TaAg (C2/m, monoclinic)
functional: DFT (PBEsol)
unit-cell volume: 67.52 Å³
number of formula units Z: 2
volume per atom: 16.88 Å³

CdSb₂S₄ (R3̄m, rhombohedral)
functional: HSE06+D3
unit-cell volume (hexagonal axes, Z = 3): 487.5 Å³

HgCdZn₂O₄ (P3m1, trigonal)
functional: DFT (PBE)
unit-cell volume: 118.9 Å³
number of formula units Z: 1
volume per atom: 14.86 Å³

NbCu (P6₃/mmc, hexagonal)
functional: DFT (PBEsol)
unit-cell volume: 63.78 Å³
number of formula units Z: 2

Pd₄Hg₃ (Immm, orthorhombic)
functional: hybrid DFT (HSE06)
unit-cell volume: 240.2 Å³
number of atoms in the cell: 14
volume per atom: 17.16 Å³

chalcopyrite TlCuSe₂
functional: DFT (r2SCAN)
unit-cell volume (16 atoms): 411.0 Å³

CaRhSb₂ (R3m, rhombohedral)
functional: r²SCAN+rVV10
unit-cell volume (hexagonal axes, Z = 3): 292.1 Å³

NbTiVSi₆ (Fmm2, orthorhombic)
functional: hybrid DFT (HSE06)
unit-cell volume (Z = 4): 493.9 Å³

Ti2ZnGa3 (Cmmm)
functional: DFT (r2SCAN)
unit-cell volume: 182.3 Å³
number of formula units Z: 2
volume per atom: 15.19 Å³

Co₂NiPtB₄ (Cm, monoclinic)
functional: HSEsol+SOC
unit-cell volume: 131.9 Å³
number of atoms in the cell: 16
volume per atom: 8.244 Å³

CuTaO₃ (C2/m, monoclinic)
functional: hybrid DFT (HSE06)
unit-cell volume: 565.2 Å³
number of atoms in the cell: 40

InGaAl₃Sb₅ (Cm, monoclinic)
functional: rev-vdW-DF2
unit-cell volume: 626.0 Å³
number of formula units Z: 2
volume per atom: 31.30 Å³

Y₂CuO₄ (I4/mmm, tetragonal)
functional: SevenNet-l3i5 (machine-learned potential)
unit-cell volume (Z = 2): 177.5 Å³

Hf₂MnIr (P4/mmm, tetragonal)
functional: DFT (r2SCAN)
unit-cell volume: 65.52 Å³
number of formula units Z: 1

Fe₅Si₂Te₂ (P4₂/m, tetragonal)
functional: DFT (r2SCAN)
unit-cell volume (18 atoms): 301.7 Å³

Zr₂AsTe₂ (R3̄m, rhombohedral)
functional: rev-vdW-DF2
unit-cell volume (hexagonal axes, 15 atoms): 385.9 Å³
volume per atom: 25.73 Å³

Cs₂LiVF₆ (I4/mmm, tetragonal)
functional: r²SCAN+rVV10
unit-cell volume: 617.2 Å³
number of atoms in the cell: 40

wurtzite cadmium oxide (P6₃mc, hexagonal)
functional: DFT (PBEsol)
unit-cell volume (4 atoms): 64.87 Å³

Mg₆CdZnO₈ (P4/mmm, tetragonal)
functional: DFT (PBE)
unit-cell volume: 165.3 Å³
number of formula units Z: 1

LiOsRh2 (Imm2)
functional: DFT (PBE)
unit-cell volume: 109.3 Å³
number of formula units Z: 2

SrAl₂ZrO₆ (R32, rhombohedral)
functional: rigid-ion Morse (force field)
unit-cell volume (hexagonal axes): 311.9 Å³
number of atoms in the cell: 30

CaMgGe (Pnma, orthorhombic)
functional: MACE-MPA-0+D3(BJ) (machine-learned potential)
unit-cell volume: 267.5 Å³
number of atoms in the cell: 12

RaPd₃P₂ (C2/m, monoclinic)
functional: DFT (r2SCAN)
unit-cell volume (Z = 4): 459.8 Å³

Pb₂Zn₂Se₃Te (C2, monoclinic)
functional: DFT (PBEsol)
unit-cell volume: 486.3 Å³
number of formula units Z: 2